{"formula": "Si3As2S3", "sg": "C2", "xc": "r²SCAN+rVV10", "magnetic moment [μB/formula unit]": 0.00}
{"formula": "AgEuRaS3", "sg": "C2/m", "xc": "r²SCAN+rVV10", "net magnetic moment per f.u. [μB]": 6.0}
{"formula": "PbCsBr3", "sg": "P6_3/mmc", "xc": "HSEsol", "magnetic moment per formula unit [μB]": 0.00}
{"formula": "Sn6V6Hf", "sg": "P6/mmm", "xc": "r2SCAN", "net moment per formula unit [μB]": 0.77}
{"formula": "FeLaH5", "sg": "Immm", "xc": "PBE", "magnetic moment [μB per formula unit]": 0.00}
{"formula": "NiMnYGe2", "sg": "I-4m2", "xc": "HSE06", "total magnetic moment [μB/formula unit]": 4.38}
{"formula": "PbLi2GeTe4", "sg": "I-42m", "xc": "PBEsol", "magnetic moment [μB/formula unit]": 0.00}
{"formula": "HgP2", "sg": "I4_122", "xc": "r²SCAN+rVV10", "magnetic moment [μB per formula unit]": 0.00}
{"formula": "Co5Hf", "sg": "F-43m", "xc": "r2SCAN", "total magnetic moment [μB per formula unit]": 7.77}
{"formula": "Al3Nb5B", "sg": "P6_3/mcm", "xc": "r2SCAN", "magnetic moment [μB per formula unit]": 0.00}
{"formula": "HfZnO3", "sg": "R3c", "xc": "r2SCAN", "net magnetic moment [μB per formula unit]": 0.00}
{"formula": "PtNiCo", "sg": "Imm2", "xc": "r2SCAN", "net magnetic moment [μB per formula unit]": 3.10}